Calculated properties

Compound, Space group, System, Method, Remark, Result
Ag2SnTeS2, Cmc21, -, r²SCAN+rVV10, -, electron effective mass 0.11 m_0
YNi3ZnAl, P2/m, -, r²SCAN, -, atomic volume 14.5 A^3/atom
LiBaInSb2, I-4m2, -, PET-OMat-S (machine-learned potential), without LO-TO splitting, ω_max(Γ) 270 cm⁻¹
CuICl2, P-1, -, HSE06, -, size of the largest magnetic moment inside any copper atomic sphere 0.64 μ_B; size of the largest magnetic moment inside any chlorine atomic sphere 0.14 μ_B
Pt2Cu3, C2/m, -, GGA-PBEsol, without LO-TO splitting, ω_max(Γ) 220 cm⁻¹
Fr2NbBr4Cl2, I4/mmm, -, r²SCAN+rVV10, -, Néel temperature 6.6 K; mean-field ordering temperature 16 K; Curie–Weiss temperature -15 K; spin wave (SW) bandwidth W_SW 8.4 meV; max. magnon speed 6.8 km s⁻¹
melilite-type Pr2Be2GeO7, -, -, r²SCAN, signs depend on the cell's orientation, ionic contribution to the electro-optic coefficient r63 -0.06 pm/V; ionic contribution to the electro-optic coefficient r41 0.05 pm/V
GdCr4Al8, I4/mmm, 155Gd nuclear gamma resonance (NGR) spectrum, r²SCAN, -, Gd isomer shift relative to the SmPd3 source 0.51 mm/s; Gd Mössbauer quadrupole coupling constant e²qQ 4.29 mm/s; electric field gradient V_zz at Gd 9.75 ×10²¹ V/m²; (V_xx − V_yy)/V_zz at the Gd site 0.00
Pb(111) on ScN(001) (rock salt structure), -, -, r²SCAN+rVV10 with HSE06 band edges, -, electron barrier height -0.15 eV
CoMn2O5, Imma, -, r²SCAN+U, -, density 4.87 g/cc; energy relative to competing phases 55 meV/atom
SrMgGa2Al2, P-3m1, -, r²SCAN, -, elastic modulus c11 92.5 GPa; elastic modulus c12 32.0 GPa; elastic modulus c13 30.8 GPa; elastic modulus c33 73.4 GPa; elastic modulus c44 29.8 GPa; elastic modulus c14 -8.9 GPa
Ba2MnTaS6, Fm-3m, -, r²SCAN, -, atomic volume 22.9 A^3/atom
(100) LaPdMnGe2 surface, I-4m2, 4.2 Å film, r²SCAN, -, net magnetization 0.81 μ_B/atom
amorphous Si0.59Al0.3Zr0.11Ox, -, -, r²SCAN+rVV10, a learned potential made the glass; the cells have voids, harmonic specific heat at 500 K 0.890 J/g·K; harmonic specific heat at 600 K 0.943 J/g·K
BeGeP2, I-42d, -, DD-RSH-CAM with spin-orbit coupling, -, calculated electronic band gap 1.65 eV
MnPd4Au4, I4/mmm, -, r²SCAN, -, C_abs/V of a small sphere in water (400–700 nm) 18 μm²/μm³; C_abs/V of a small sphere in water (700–1350 nm) 5.6 μm²/μm³
Cs2RbCoO6, Fm-3m, -, HSEsol, -, largest single-site spin moment (m_max) 1.632 μ_B
TaMo2WN4, Amm2, -, GGA-PBEsol, -, K_0 376 GPa
(100) HfTiN surface, Cmmm, Ti termination above Hf2N2, r²SCAN, -, surface energy γ 2.22 J/m2
Zr3AuN, Pm-3m, -, r²SCAN, -, spectral position of the reflectivity minimum 460 nm; R at the reflectance dip 53 %
AgGeAsSe3, Cc, -, r²SCAN, -, atomic volume 24.4 A^3/atom
Cs2TeO2F4, I4/mmm, at 4 GPa, HSE06+BSE, -, lowest direct exciton binding energy 2.670 eV; optical gap (lowest bright exciton) 3.247 eV; n_BSE(589 nm) 1.662
SrPd3P, P4/nmm, -, r²SCAN, -, L* 76; color coordinate a* -2; b* (CIELAB color) 5; chroma in the CIE L*a*b* colour space 5
AuGa, Pnma, -, r²SCAN, -, "DOS near E_F (about ±0.2 eV) 0.222 states/eV per atom; Hill shear modulus 35.77 GPa; Hill Young's modulus E_H 95.96 GPa; polycrystalline Poisson's ratio ν (Hill average) 0.342; speed of sound (longitudinal, polycrystalline) 3.449 km s⁻¹; S-wave velocity of the polycrystalline material 1.692 km s⁻¹"